Calculated properties

formula  symmetry  functional  result
triclinic BSeS  P-1  LDA  unit cell volume (Z = 2) 123.6 Å³
rhombohedral KAgO  R3m  PBE  unit cell volume (hexagonal axes, Z = 12) 738.2 Å³; volume per atom 20.51 Å³
CsTl4I5  Cmcm  PBE  unit cell volume 1847 Å³; number of formula units Z 4; volume per atom 46.18 Å³
monoclinic IrRhPt4Al8  P2/m  HSE03  unit cell volume 211.0 Å³; number of formula units Z 1
orthorhombic CuAuIn2S4  Fmm2  r2SCAN  unit cell volume 730.6 Å³; number of formula units Z 4; volume per atom 22.83 Å³
c-HfO2  -  WC  unit cell volume (12 atoms) 128.7 Å³; volume per atom 10.72 Å³
trigonal Sc2MgFeRh2  P-3m1  r2SCAN  unit cell volume 96.84 Å³; number of formula units Z 1
monoclinic BaSrPbS4  P2_1/m  r2SCAN  unit cell volume 413.2 Å³; number of formula units Z 2